DFT results

r2SCAN+D3(BJ)-ATM predicts that Cs2K2OIBr (I4mm, No. 107) (remark: doubtful) has a harmonic mean of the directional hole effective masses of 2.219 m0.
r2SCAN gives the (110) surface of Cu2MgZrO4 (Pbcm) a VBM depth below vacuum of 4.58 eV.
RPBE predicts that the tetragonal MoB(112) surface has a ΔE_H (RPBE) of -0.17 eV, a CH3 adsorption energy (RPBE) of 0.70 eV and a RPBE adsorption energy difference ΔE_H − ΔE_CH3 of -0.87 eV.
r2SCAN+rVV10 gives C14H16N14Zn (C2/m) a pressure coefficient of the band gap dE_g/dP of -1.5 meV/GPa, a calculated volumetric deformation potential of the energy gap of 0.03 eV, a calculated change in the smallest direct energy gap per unit volumetric strain of -0.02 eV and a bulk modulus of 20.4 GPa.
r2SCAN gives K2HfO3 (P63/mcm) a modulus of rigidity (G) of 43 GPa and a Young's modulus of 112 GPa.
HSE06 gives GdVO4 (I41/amd) a calculated energy gap of 4.52 eV.
r2SCAN gives Y4N3F (Cmmm, No. 65) an EFG tensor eigenvalue V_zz for F of 0.35 ×10²¹ V/m² and a η_Q(F) of 0.98.
r2SCAN predicts that Ca6Pt5Au (Immm, No. 71) has a density of states at the Fermi energy of 0.15 per eV per atom.
r2SCAN predicts that LaPdAu4 (P-6m2, No. 187) has an a-axis resistivity at 300 K of 56 μΩ·cm and a resistivity parallel to c at 300 K of 19 μΩ·cm.
r2SCAN+rVV10 predicts that Cs2KYAs2 (Ibam, No. 72) has a compression modulus of 19 GPa.
HSE06 predicts that N_O in alpha-Mg2V2O7 (P21/c, No. 14) (Wyck. 4e, frac. coords [0.17, 0.13, 0.96]) has a (0/-) CTL above the VBM of 2.42 eV and a (0/-) CTL below the CBM of 2.36 eV.
r2SCAN+rVV10 gives RhAuBi4 (C2/c, No. 15) a ρλ product along the least favorable axis of 30.2 ×10⁻¹⁶ Ω m².